[EAM (force field)] Mo₇W [P2/m], (100) in-plane biaxial strain of +2.4%: energy relative to the unstrained cell = 24.89 meV/atom, mean in-plane stress, positive in tension = 10.37 GPa